Calculated properties

monoclinic InSbSe [#6] by r2SCAN+rVV10 → bulk modulus 22 GPa
NbWMn4 [F-43m] by r2SCAN meta-GGA → electrons per atom (filled shells, Nb 4d) 4.5, band centre from the Fermi level (filled shells, Nb 4d) -2.16 eV, electrons per atom (filled shells, W 5d) 5.1, band centre from the Fermi level (filled shells, W 5d) -2.05 eV, electrons per atom (filled shells, Mn 3d) 5.7, band centre from the Fermi level (filled shells, Mn 3d) -2.88 eV
trigonal Ga$_{2}$CrTe$_{4}$ (gallium chromium telluride) [#164] by r2SCAN+rVV10 → volume 29.5 Å³ per atom
Be2HgZnTe4 [P3m1] by PBEsol+D3(BJ) → hole mass (harmonic mean over directions) 0.226 m_e
orthorhombic ZrTi$_{4}$N$_{6}$ (zirconium titanium nitride) [#63] by DFT (PBEsol) → resistivity at 300 K (a) 45 μΩ cm, resistivity at 300 K (b) 75 μΩ cm, resistivity at 300 K (c) 190 μΩ cm
V4Co5Sb5 [I-4], at 300 K by r2SCAN meta-GGA → frequency below which heat is carried (50%) 59 cm-1, frequency below which heat is carried (90%) 111 cm-1
orthorhombic La-Ir-Ga compound La$_{3}$Ir$_{3}$Ga$_{8}$ [#71] by r2SCAN meta-GGA → colour CIELAB (L*) 79, colour CIELAB (a*) 0.00, colour CIELAB (b*) 5, colour CIELAB (C*) 5
tetragonal K$_{3}$PdH$_{5}$ (potassium palladium hydride) [#127], neutral vacancy on the hydrogen sublattice (VH) (1-fold site), 36-atom supercell, referenced to the pure elements by DFT-LDA (remark: doubtful: it includes the strain energy of another functional's geometry) → defect formation energy 1.52 eV